Simulation summary

| Crystal | Space group | Method | Result |
|---|---|---|---|
| Li₄SrP₂ (lithium strontium phosphide) | R3̄m | r2SCAN meta-GGA | cell volume (hexagonal axes) 372.0 Å³; number of formula units Z 3 |
| Y2Au2Al | Cmmm | rev-vdW-DF2 | cell volume (Z = 2) 222.5 Å³ |
| rock salt InN | Fm3̄m | optB88-vdW | cell volume (Z = 4) 106.2 Å³ |
| Al₅N₄Sb | I4̄m2 | r2SCAN-L | cell volume 269.3 Å³; number of formula units Z 2 |
| Cs₂RbAgF₆ (cesium rubidium silver fluoride) | Fm3̄m | DFT (PBEsol) | cell volume (Z = 4) 815.9 Å³ |
| Cu2HgSiS4 | Pmn21 | DFT (PBEsol) | cell volume (Z = 2) 300.0 Å³; volume per atom 18.75 Å³ |
| K6Ni2Sn5As7 | P3m1 | r2SCAN meta-GGA | cell volume (20 atoms) 574.6 Å³ |
| Ti3WRu2 | P4/mmm | r2SCAN meta-GGA | cell volume 89.40 Å³; number of formula units Z 1; volume per atom 14.90 Å³ |